First-principles data

| compound | space group | functional | average volume per atom [Å³/atom] |
|---|---|---|---|
| Co13InLa6 | I4/mcm, tetragonal | r2SCAN | 19.1 |
| SiH2Se | Pnna | r²SCAN+D4 | 17.3 |